r²SCAN predicts that NaCu6As2Se (Cm, No. 8) has a magnetic moment of 0.00 μB/formula unit.
r²SCAN gives Ba3Sc2V2As2O5 (I4/mmm, No. 139) a total magnetic moment of 0.00 μB per formula unit.
r²SCAN predicts that ScMoRu2 (Fm-3m, No. 225) has a total spin moment per formula unit of 0.00 μB.
LDA predicts that MnSn (P6/mmm, No. 191) (remark: other calculations of this phase find no net moment) has a magnetic moment per formula unit of 1.98 μB.
r2SCAN+U predicts that Pb2MnO4 (P4_2/mbc, No. 135) has a net moment per formula unit of 0.00 μB.
PBE predicts that V2Mo3C5 (P6_3/mmc, No. 194) has a net magnetic moment of 0.00 μB per formula unit.
r2SCAN+rVV10 predicts that ThPtSn (F-43m, No. 216) has a net magnetic moment of 0.00 μB/formula unit.
r²SCAN gives CaAgSb (Pnma, No. 62) a total spin moment of 0.00 μB/formula unit.
optB86b-vdW gives TaWTe2S2 (R-3m) a magnetic moment of 0.00 μB/formula unit.
r²SCAN predicts that SrCa26(O2)27 (I4/mmm, No. 139) has a total spin moment per formula unit of 0.00 μB.
TM predicts that VPdSi (P6_3/mmc, No. 194) has a total spin moment per formula unit of 0.43 μB.
LDA+U predicts that CsLiCoF4 (P4/mmm, No. 123) has a net moment of 0.00 μB/formula unit.
r2SCANh gives PtSbAs (P2_13, No. 198) a magnetic moment of 0.00 μB/formula unit.
HSE06 gives K2O (Imma, No. 74) a magnetic moment of 0.00 μB/formula unit.
PBE gives TiO2 (I4_132, No. 214) a total magnetic moment per formula unit of 0.00 μB.
r²SCAN gives La3Ga3Al2O12 (Ia-3d, No. 230) a total magnetic moment per formula unit of 0.00 μB.